DFT results

LiMnAs in P4/nmm, tetragonal by r2SCAN shifted to the HSE06 gap → computed onset–gap separation (E_onset − E_gap) 0.71 eV, optical absorption edge at 10 μm⁻¹ (direct transitions only) 2.47 eV, coefficient of direct absorption for 589 nm light 0.80 per μm, ideal solar cell efficiency η (thickness L = 0.5 μm, direct absorption) 12.9 %
Rb2KRuF6 in C2/m by r2SCAN shifted to the HSE06 gap → computed onset–gap separation (E_onset − E_gap) 4.47 eV, optical absorption edge at 10 μm⁻¹ (direct transitions only) 7.46 eV, coefficient of direct absorption for 589 nm light 0.00 per μm, ideal solar cell efficiency η (thickness L = 0.5 μm, direct absorption) 0.2 %
GdAlCO in R-3m, rhombohedral by r2SCAN shifted to the HSE06 gap → computed onset–gap separation (E_onset − E_gap) 0.55 eV, optical absorption edge at 10 μm⁻¹ (direct transitions only) 1.85 eV, coefficient of direct absorption for 589 nm light 16 per μm, ideal solar cell efficiency η (thickness L = 0.5 μm, direct absorption) 14.9 %
KBaBi in P6_3/mmc, hexagonal by r2SCAN shifted to the HSE06 gap with spin–orbit coupling → computed onset–gap separation (E_onset − E_gap) 0.61 eV, optical absorption edge at 10 μm⁻¹ (direct transitions only) 1.49 eV, coefficient of direct absorption for 589 nm light 26 per μm, ideal solar cell efficiency η (thickness L = 0.5 μm, direct absorption) 1.7 %
CuScTe2 in C2/m by r2SCAN+rVV10 shifted to the HSE06 gap → computed onset–gap separation (E_onset − E_gap) 0.54 eV, optical absorption edge at 10 μm⁻¹ (direct transitions only) 1.60 eV, coefficient of direct absorption for 589 nm light 35 per μm, ideal solar cell efficiency η (thickness L = 0.5 μm, direct absorption) 16.7 %
NaLi2Sb3S6 in C2/m, monoclinic by r2SCAN shifted to the HSE06 gap → computed onset–gap separation (E_onset − E_gap) 0.38 eV, optical absorption edge at 10 μm⁻¹ (direct transitions only) 2.51 eV, coefficient of direct absorption for 589 nm light 3.0 per μm, ideal solar cell efficiency η (thickness L = 0.5 μm, direct absorption) 21.1 %
K2ZrSe2S in C2/c, monoclinic by r2SCAN+rVV10 shifted to the HSE06 gap → computed onset–gap separation (E_onset − E_gap) 0.09 eV, optical absorption edge at 10 μm⁻¹ (direct transitions only) 2.52 eV, coefficient of direct absorption for 589 nm light 0.00 per μm, ideal solar cell efficiency η (thickness L = 0.5 μm, direct absorption) 12.6 %
AgAsS2 in P2_1/c, monoclinic by r2SCAN+rVV10 shifted to the HSE06 gap → computed onset–gap separation (E_onset − E_gap) 0.36 eV, optical absorption edge at 10 μm⁻¹ (direct transitions only) 2.91 eV, coefficient of direct absorption for 589 nm light 1.6 per μm, ideal solar cell efficiency η (thickness L = 0.5 μm, direct absorption) 20.2 %
Sr12Ti8O27 in P-1, triclinic by r2SCAN+U shifted to the HSE06 gap → computed onset–gap separation (E_onset − E_gap) 0.22 eV, optical absorption edge at 10 μm⁻¹ (direct transitions only) 0.99 eV, coefficient of direct absorption for 589 nm light 0.90 per μm, ideal solar cell efficiency η (thickness L = 0.5 μm, direct absorption) 16.8 %
Li2Ti2CoRhSi2 in P-4m2 by r2SCAN shifted to the HSE06 gap → computed onset–gap separation (E_onset − E_gap) 0.48 eV, optical absorption edge at 10 μm⁻¹ (direct transitions only) 2.22 eV, coefficient of direct absorption for 589 nm light 1.3 per μm, ideal solar cell efficiency η (thickness L = 0.5 μm, direct absorption) 15.1 %
Ba2SmCu3O6 in P4/mmm by r2SCAN shifted to the HSE06 gap (remark: 4f levels left out) → computed onset–gap separation (E_onset − E_gap) 0.60 eV, optical absorption edge at 10 μm⁻¹ (direct transitions only) 3.65 eV, coefficient of direct absorption for 589 nm light 0.00 per μm, ideal solar cell efficiency η (thickness L = 0.5 μm, direct absorption) 4.1 %
K3Y2TiS6 in C2/m, monoclinic by r2SCAN shifted to the HSE06 gap → computed onset–gap separation (E_onset − E_gap) 0.16 eV, optical absorption edge at 10 μm⁻¹ (direct transitions only) 4.14 eV, coefficient of direct absorption for 589 nm light 0.00 per μm, ideal solar cell efficiency η (thickness L = 0.5 μm, direct absorption) 7.3 %
Rb2CuMnSe4 in Fddd by r2SCAN+rVV10 shifted to the HSE06 gap → computed onset–gap separation (E_onset − E_gap) 0.10 eV, optical absorption edge at 10 μm⁻¹ (direct transitions only) 0.67 eV, coefficient of direct absorption for 589 nm light 5.9 per μm, ideal solar cell efficiency η (thickness L = 0.5 μm, direct absorption) 5.3 %
BaAl4Te7 in Pmn2_1, orthorhombic by r2SCAN+rVV10 shifted to the HSE06 gap → computed onset–gap separation (E_onset − E_gap) 0.43 eV, optical absorption edge at 10 μm⁻¹ (direct transitions only) 3.13 eV, coefficient of direct absorption for 589 nm light 0.00 per μm, ideal solar cell efficiency η (thickness L = 0.5 μm, direct absorption) 10.4 %
RhTaO4 in P2/c by r2SCAN shifted to the HSE06 gap → computed onset–gap separation (E_onset − E_gap) 0.54 eV, optical absorption edge at 10 μm⁻¹ (direct transitions only) 3.09 eV, coefficient of direct absorption for 589 nm light 0.00 per μm, ideal solar cell efficiency η (thickness L = 0.5 μm, direct absorption) 5.5 %
Na2MgPuS4 in P2/m, monoclinic by r2SCAN shifted to the HSE06 gap → computed onset–gap separation (E_onset − E_gap) 0.05 eV, optical absorption edge at 10 μm⁻¹ (direct transitions only) 2.80 eV, coefficient of direct absorption for 589 nm light 1.3 per μm, ideal solar cell efficiency η (thickness L = 0.5 μm, direct absorption) 20.5 %